Task: estimate the r2SCAN+rVV10 result for HfSnN2 (R-3m).
Answer: conventional cell volume (hexagonal axes, Z = 3) 166.6 Å³ and volume per atom 13.88 Å³

Q: What does PBE give for trigonal MgZnO2 (magnesium zinc oxide) (P3m1)?
A: The unit cell volume is 98.18 Å³ and the number of atoms in the cell is 8.

Q: What does PET-OMat-S (machine-learned potential) give for trigonal BeZn5Te6 (beryllium zinc telluride) (P3m1)?
A: The unit cell volume is 341.0 Å³, the number of formula units Z is 1 and the volume per atom is 28.42 Å³.

Task: estimate the r2SCAN+rVV10 result for V4Nb2MoWS16 (Amm2).
Answer: unit cell volume 877.2 Å³ and number of atoms in the cell 48

Q: What does r2SCAN give for orthorhombic Mg3Zn5S3O2SeTe2 (Pmm2)?
A: The unit cell volume (Z = 1) is 328.4 Å³.

Q: What does PBEsol give for rhombohedral RuRh intermetallic (R-3m)?
A: The unit-cell volume (hexagonal axes, 6 atoms) is 80.83 Å³.

Q: What does PET-OMAD-S (machine-learned potential) give for monoclinic ZnBr3 (zinc bromide) (C2)?
A: The cell volume (16 atoms) is 527.2 Å³.

Q: What does r2SCAN+rVV10 give for MgCrV2O6 (R3)?
A: The unit cell volume (hexagonal axes, Z = 3) is 292.2 Å³.

Task: estimate the r2SCAN result for cubic copper(II) sulfide (F-43m).
Answer: volume of the unit cell 138.9 Å³ and number of atoms in the cell 8

Task: estimate the PBEsol result for rhombohedral KReCl6 (potassium rhenium chloride) (R-3).
Answer: conventional cell volume (hexagonal axes) 611.4 Å³ and number of formula units Z 3

Task: estimate the r2SCAN result for NaZn2GaO4 (I-42m).
Answer: cell volume V 195.7 Å³ and number of formula units Z 2

Q: What does PBE give for rhombohedral SnGeTe2 (R-3m)?
A: The cell volume V (hexagonal axes, 12 atoms) is 365.5 Å³ and the volume per atom is 30.46 Å³.

Q: What does PBEsol give for monoclinic InAlN2 (indium aluminum nitride) (Cm)?
A: The volume of the unit cell is 307.5 Å³ and the number of atoms in the cell is 24.

Q: What does r2SCAN give for fcc cobalt?
A: The unit cell volume is 43.62 Å³ and the number of atoms in the cell is 4.

Q: What does r2SCAN give for orthorhombic Ta4CoC2 (tantalum cobalt carbide) (Cmcm)?
A: The unit cell volume (Z = 4) is 369.9 Å³ and the volume per atom is 13.21 Å³.

Task: estimate the r2SCAN+rVV10 result for trigonal SbB3N3 (P3).
Answer: unit cell volume (Z = 2) 194.9 Å³

Task: estimate the HSE03 result for triclinic Sn2Ge7Si (P1).
Answer: volume of the conventional unit cell 249.1 Å³, number of formula units Z 1 and volume per atom 24.91 Å³

Task: estimate the PBE result for SmCrS3 (Pnma).
Answer: cell volume (Z = 4) 372.2 Å³

Task: estimate the r2SCAN+rVV10 result for hexagonal HfVS2Te2 (P-6m2).
Answer: cell volume 144.3 Å³, number of atoms in the cell 6 and volume per atom 24.04 Å³

Task: estimate the r2SCAN+U+rVV10 result for Mn3F8 (Cc).
Answer: unit cell volume (44 atoms) 575.5 Å³ and volume per atom 13.08 Å³

Task: estimate the r2SCAN+SOC result for rhombohedral Zn2SeTe (R3m).
Answer: unit cell volume (hexagonal axes) 307.6 Å³ and number of atoms in the cell 12

Q: What does SCAN+rVV10 give for monoclinic In2BaCl2Br2 (C2/m)?
A: The unit cell volume (14 atoms) is 505.0 Å³.

Task: estimate the r2SCAN result for monoclinic Gd3YSc4O12 (gadolinium yttrium scandium oxide) (Pm).
Answer: cell volume 249.0 Å³ and number of formula units Z 1

Q: What does r2SCAN+rVV10 give for rhombohedral NiSnBi intermetallic (R-3m)?
A: The volume of the unit cell (hexagonal axes) is 410.2 Å³ and the number of atoms in the cell is 18.

Task: estimate the r2SCAN result for wurtzite cadmium selenide.
Answer: cell volume 115.7 Å³ and number of atoms in the cell 4

Task: estimate the MACE-MPA-0 (machine-learned potential) result for cubic PtCuGaMg intermetallic (F-43m).
Answer: conventional cell volume 237.2 Å³ and number of formula units Z 4

Task: estimate the r2SCAN result for MgTl2SiSe4 (I-42m).
Answer: volume of the unit cell (16 atoms) 432.3 Å³

Q: What does r2SCAN+rVV10 give for tetragonal SrCaScO3Cl (P4/nmm)?
A: The unit cell volume (14 atoms) is 219.9 Å³.

Task: estimate the PBEsol result for monoclinic YBi2Cu3O6 (yttrium bismuth copper oxide) (C2/m).
Answer: volume of the conventional unit cell (24 atoms) 391.7 Å³

Q: What does PET-OMat-S (machine-learned potential) give for monoclinic In6Ga4AsP5Sb4 (C2)?
A: The cell volume is 1126 Å³ and the number of atoms in the cell is 40.

Task: estimate the r2SCAN result for CsTl2RhF6 (P21/c).
Answer: unit-cell volume 399.0 Å³ and number of formula units Z 2

Task: estimate the PET-OMAD-S (machine-learned potential) result for cubic iridium monosilicide (Pm-3m).
Answer: unit cell volume (Z = 1) 26.30 Å³ and volume per atom 13.15 Å³